DFT results

When tetragonal AgCu₂SbSe₄ (No. 121) is calculated with r2SCAN, the G is 19 GPa and the modulus of elasticity in tension is 51 GPa.
When rhombohedral Be₃N₂ (No. 166) is calculated with r2SCAN, the G is 52 GPa and the modulus of elasticity in tension is 142 GPa.
When monoclinic ZrVO₄ (No. 15) is calculated with r2SCAN, the G is 98 GPa and the modulus of elasticity in tension is 259 GPa.
We ran r2SCAN on trigonal Fe₇Ni₂ (No. 164) and found that its G is 89 GPa and its modulus of elasticity in tension is 229 GPa.